Calculated properties

We ran DFT-r2SCAN on Sc$_{2}$SbSe in R-3m, No. 166 and found that its average atomic basin volume of scandium from Bader analysis is 11.9 Å^3, its average atomic basin volume of antimony from Bader analysis is 36.7 Å^3 and its average atomic basin volume of selenium from Bader analysis is 30.9 Å^3.